DFT results

BiOS in Cmce, #64
functional: r2SCAN+rVV10
crystallographic density Dx: 7.86 g/cc
E_compound − E_competing phases: 115 meV per atom
energy of cohesion: 3.71 eV per atom

Zr4PtCu in Cmmm
functional: r2SCAN
reflectivity (450 nm): 64 %
reflectivity (550 nm): 59 %
reflectivity (633 nm): 64 %
reflectivity (650 nm): 63 %